DFT results

| Crystal | Symmetry | Method | Result |
|---|---|---|---|
| YAl2 | Fd-3m | r2SCAN, at 300 K with vibrations | volume of the conventional unit cell (Z = 8) 490.3 Å³; volume per atom 20.43 Å³ |
| V3B4 | Immm | DFT (PBE) | volume of the conventional unit cell (14 atoms) 119.4 Å³ |
| Mn2RhAu | P4/nmm | DFT (r2SCAN) | volume of the conventional unit cell 121.2 Å³; number of atoms in the cell 8; volume per atom 15.15 Å³ |
| ScNbO4 | Cmmm | DFT (PBE) | volume of the conventional unit cell 145.6 Å³; number of atoms in the cell 12 |
| 9R-ZnS | R3m | DFT (PBEsol) | volume of the conventional unit cell (hexagonal axes, Z = 9) 346.4 Å³ |
| PtCu3 | I4/mmm | DFT (r2SCAN) | volume of the conventional unit cell 100.2 Å³; number of atoms in the cell 8 |
| Hg3Zn3Se4Te2 | P3m1 | DFT (PBEsol) | volume of the conventional unit cell (12 atoms) 328.8 Å³; volume per atom 27.40 Å³ |
| V2CrFe | P4/mmm | DFT (r2SCAN) | volume of the conventional unit cell 50.76 Å³; number of formula units Z 1 |
| Mg3Rh2Ni | Cmmm | DFT (LDA) | volume of the conventional unit cell (12 atoms) 167.2 Å³; volume per atom 13.94 Å³ |
| NiAl3 | C2/m | EAM (force field) | volume of the conventional unit cell 122.8 Å³; number of formula units Z 2 |
| Mg3Au2Hg | P4/mmm | DFT (r2SCAN) | volume of the conventional unit cell (6 atoms) 110.8 Å³ |
| HgTe | F-43m | DFT (LDA) | volume of the conventional unit cell (8 atoms) 269.6 Å³ |